Simulation summary

| formula | space group | functional | mean Bader charge on neptunium atoms [e] | mean Bader charge on vanadium atoms [e] | mean Bader charge on chlorine atoms [e] |
|---|---|---|---|---|---|
| Np2VCl8 | No. 12 | r2SCAN+U+rVV10 | 2.07 | 1.45 | -0.70 |